DFT results

Compound	Symmetry	System	Functional	Remark	Result
Nb14MoRh intermetallic	P4/mmm	-	r²SCAN	-	bulk resistivity times mean free path along the axis where the product is largest 6.85 ×10⁻¹⁶ Ω m²
hafnium titanium nitride (HfTi2N)	Cmc21	-	r²SCAN	-	D(E) averaged from about 0.4 eV below to about 0.4 eV above EF 0.672 states/eV per atom
MgTaCoIr intermetallic	F-43m	(1 1 1) face, terminated by a half layer of Co, with Ta beneath and, on the other side, terminated by a half layer of Co, with Mg beneath	r²SCAN	-	surface energy averaged over both terminations 2.45 J m⁻²; azimuthally averaged mean surface stress (tensile > 0) 2.0 N/m
Hf3ON	R3m	-	MACE-MPA-0 (machine-learned potential)	-	min. optical phonon freq. at Γ (imag. as negative) 63.89 1/cm
barium scandium oxide (Ba4Sc3O10)	I4/mmm	-	r²SCAN	-	Bader partial charge averaged over Ba sites 1.57 e; Bader partial charge averaged over Sc sites 2.07 e; Bader partial charge averaged over O sites -1.25 e
P63/mmc Hf(0001) on P21/c Sr2B2O5(001)	-	-	r2SCAN+rVV10 with HSE06 band edges	this method failed a lab check: a barrier's change between two metals on one substrate	n-type Schottky barrier 1.44 eV; p-type Schottky barrier 4.72 eV
glassy ZrO2–La2O3 (75 mol% ZrO2, 25 mol% La2O3)	-	-	r2SCAN+rVV10	a learned potential made the glass	Cahill-Pohl lower limit to the thermal conductivity at 300 K 0.88 W/(m·K); high-temperature minimum thermal conductivity (Cahill model) 0.98 W/(m·K); longitudinal acoustic (LA) sound velocity vLA 5.15 km s⁻¹; transverse sound velocity vt 2.63 km s⁻¹
barium zirconium oxide (Ba2Zr7O16)	R-3	conduction-band electrons	r2SCAN+SOC	-	peak relaxation-time-normalized power factor at 300 K 9.9 ×10¹⁰ W/(m K² s); peak relaxation-time-normalized power factor at 600 K 12 ×10¹⁰ W/(m K² s); peak relaxation-time-normalized power factor at 900 K 14 ×10¹⁰ W/(m K² s)
indium sulfide (In4S3)	Pnnm	conduction-band electrons	HSE06+SOC	-	peak relaxation-time-normalized power factor at 300 K 6.0 ×10¹⁰ W/(m K² s); peak relaxation-time-normalized power factor at 600 K 19 ×10¹⁰ W/(m K² s); peak relaxation-time-normalized power factor at 900 K 34 ×10¹⁰ W/(m K² s)
BaMgBiF	P4/nmm	-	HSE06+SOC	-	intrinsic σ/τ at 600 K 0.00075 ×10¹⁸ per Ω m s; intrinsic σ/τ at 900 K 0.023 ×10¹⁸ per Ω m s
barium magnesium phosphide (Ba2MgP2)	Cmc21	at 300 K	r2SCAN+rVV10	-	lattice thermal conductivity 2.8 W/(m·K); κ_lat without phonon-isotope scattering 2.8 W/(m·K); lattice thermal conductivity at a grain size of 100 nm 1.9 W/(m·K); thermal diffusivity α (lattice only) 2.1 mm²/s; constant-volume heat capacity 1.29 MJ/(m³ K); anharmonic phonon line width in % of frequency (heat-capacity-weighted average) 1.7
glassy B52H23N15Si10 (ρ = 2.345 g/cm³)	-	-	r²SCAN	a learned potential made the glass	static dielectric constant 11.253
Sr2Zn(SeO3)3	P-1	-	r²SCAN	-	Pugh's ductility index (B/G) 2.09; speed of sound (longitudinal) 4.12 km s⁻¹; transverse elastic wave velocity vt 2.22 km s⁻¹; Debye-averaged speed of sound 2.48 km s⁻¹; characteristic Debye temperature Θ 299 K; minimum phonon thermal conductivity 0.78 W/(m·K)
wurtzite InSb	-	conduction-band electrons	r2SCAN+SOC	The undoped crystal's own electrons and holes change the coefficient by 10 μV/K or more up to 10¹⁸ per cm³ at 600 K and up to 10¹⁹ at 900 K, and the second set's often at heavier doping and lower temperature too. Those values hang on the gap, and on giving electrons and holes the same relaxation time. r2SCAN can close a real gap. HSE06 gives these bands a gap of 0.12 eV	peak relaxation-time-normalized power factor at 300 K 2.3 ×10¹⁰ W/(m K² s); peak relaxation-time-normalized power factor at 600 K 7.9 ×10¹⁰ W/(m K² s); peak relaxation-time-normalized power factor at 900 K 18 ×10¹⁰ W/(m K² s)
K2Fe(AsO4)2	P-3	-	r2SCAN+U	-	calculated direct band gap 0.64 eV
C26H26S2	P-1	-	r2SCAN+rVV10	-	energy above the convex hull 93 meV/atom; energy of cohesion 5.01 eV per atom; mass density 1.37 g/cm3
C14H9ClN2	P21	-	r2SCAN+rVV10	-	ΔEf 0.02 eV per atom
silver scandium titanium sulfide (Ag2Sc2TiS6)	P-31m	-	HSE06+SOC	-	a-axis Seebeck coefficient αa (undoped, T = 600 K) 292 μV K⁻¹; a-axis Seebeck coefficient αa (undoped, T = 900 K) 209 μV K⁻¹; thermopower S (undoped, c direction, 600 K) 526 μV K⁻¹; thermopower S (undoped, c direction, 900 K) 577 μV K⁻¹
MgHgS2	Pna21	-	r2SCAN shifted to the HSE06 gap	-	calculated energy difference ΔE (absorption onset minus band gap) 0.03 eV; optical absorption edge at 10 μm⁻¹ (direct transitions only) 3.30 eV; linear absorption coefficient (direct transitions, 589 nm) 0.00 per μm; photovoltaic efficiency limit of a 0.5 μm film from direct optical transitions 14.4 %
Sc6Al2CN	Fm-3m	+2.4% uniaxial strain along [111], other dimensions held	rev-vdW-DF2	-	calculated energy band gap 0.00 eV
NaH2I	P21/m	atomically thin sheet, 3 layers	HSE06+D3	-	energy of cleavage 0.09 J m⁻²
Ba3Sc(CO3)F7	Cmcm	sulfur on the fluorine site, site 16h at 0.12 0.24 0.5	r2SCAN with HSE06 band edges	further charges may be stable	0–0 transition energy for electron capture starting from charge state 0 4.42 eV; Franck-Condon shift dFC for capture of an electron by a center of charge 0 1.51 eV; average phonon energy for electron capture in charge state 0 41 meV; lower bound on the Huang–Rhys factor S for electron capture in charge state 0 37.1; classical CC-diagram barrier to nonradiative electron trapping by a defect of charge 0 1.41 eV; luminescence band maximum for radiative capture of an electron by the defect with charge 0 2.91 eV
HfAgAu6 intermetallic	C2/m	-	r²SCAN	-	per-atom electron population of the occupied Hf(5d) states 3.1; occupied Hf 5d band centre relative to EF -3.45 eV; per-atom electron population of the occupied Ag(4d) states 9.9; occupied Ag 4d band centre relative to EF -4.50 eV; per-atom electron population of the occupied Au(5d) states 9.7; occupied Au 5d band centre relative to EF -4.76 eV
Y8Ge3PS4	R-3m	-	r²SCAN	-	per-atom electron population of the occupied Y(4d) states 2.0; per-atom electron population of the occupied Ge(4s) states 1.3; occupied Ge 4s band centre relative to EF -8.16 eV; per-atom electron population of the occupied Ge(4p) states 3.2; occupied Ge 4p band centre relative to EF -1.66 eV; per-atom electron population of the occupied P(3p) states 4.0
titanium tungsten nitride (TiWN2)	Pnma	-	r²SCAN	-	mass density 11.13 g/cm3; E_compound − E_competing phases 106 meV/atom; energy of cohesion 6.66 eV per atom; D(EF) 0.15 per eV per atom
Sc5TiAl6	Immm	-	r²SCAN	-	bulk resistivity times mean free path along the axis where the product is largest 38.5 ×10⁻¹⁶ Ω m²
CsSbF4	Pbam	(2 0 1) face, terminated by a half layer of F, with F beneath	r²SCAN	-	Δz of surface F (positive away from the slab center) -0.30 Å
Ba2SnSe2S2	P21/m	at 300 K	r2SCAN+rVV10	-	percentage ratio of third-order to harmonic forces under classical thermal sampling 20; percent of heat-carrying phonon scattering due to four-phonon processes 19; coherences' conductivity κC as a percentage of total lattice thermal conductivity 18
Ba2AlTaO6	R-3m	-	r²SCAN	-	calculated direct band gap 3.83 eV; calculated energy gap including spin-orbit interaction 3.79 eV
SrPdAs	P63/mmc	-	GAM	-	V/N 25.3 A^3/atom
calcium indium oxide (CaIn2O4)	Fd-3m	-	r²SCAN	-	dimensionless Fröhlich coupling strength for electrons 1.29; electron-polaron binding energy Eb 90 meV; electron polaron mass 0.40 m_e; average longitudinal optical (LO) phonon energy 69 meV
Mn3Sn2 intermetallic	Pnma	(1 0 0) face, terminated by 2 Mn, with MnSn beneath	r²SCAN	-	site-projected magnetic moment of the outermost Mn atoms 4.15 μB